First-principles data

Formula; Symmetry; Case; Functional; Result
Tm2Mo2O7; P1; -; r²SCAN+U, quasi-harmonic to first order, at constant pressure, with the electrons' part, if any; r2SCAN+U isobaric heat capacity at 300 K 214 J/(mol K)
Tl8Br3Cl4; C2/m; -; r²SCAN+rVV10; "hull distance 120 meV/atom; E_coh 2.81 eV/atom; electronic DOS g(EF) 0.20 per eV per atom; Sommerfeld constant without mass enhancement 7.2 mJ/(mol K²); density 6.42 g/cm³; SOC-corrected formation energy -0.827 eV/atom"
Co5Ni7; Cmmm; -; DFT-r2SCAN; "hull distance 19 meV/atom; E_coh 4.69 eV/atom; electronic DOS g(EF) 0.80 per eV per atom; Sommerfeld constant without mass enhancement 22.6 mJ/(mol K²); density 9.22 g/cm³"
Cu3SnO4; Cm; -; DFT-r2SCAN; "hull distance 270 meV/atom; E_coh 4.10 eV/atom; electronic DOS g(EF) 0.24 per eV per atom; Sommerfeld constant without mass enhancement 4.56 mJ/(mol K²); density 6.13 g/cm³; SOC-corrected formation energy -0.814 eV/atom"
ZnNi3S4; P-43m; -; PBEsol+DMFT; γ 21.920 mJ/(mol K²)
Ti2Cu3Ag3; Pmm2; (1,1) superlattice; PBEsol+DMFT; γ 19.504 mJ/(mol K²)
CuMn2Se4; Fd-3m; -; DFT-r2SCAN; "hull distance 0.0 meV/atom; E_coh 3.57 eV/atom; electronic DOS g(EF) 0.41 per eV per atom; Sommerfeld constant without mass enhancement 6.72 mJ/(mol K²); density 5.69 g/cm³"
Zn(O2)F2; P2/c; -; r²SCAN+rVV10; "S_vib(50 K) 23.0 J/(mol K); S_vib(100 K) 58.5 J/(mol K); S_vib(200 K) 114.5 J/(mol K); S_vib(298 K) 154.5 J/(mol K); S_vib(600 K) 232.0 J/(mol K); S_vib(1000 K) 292.5 J/(mol K)"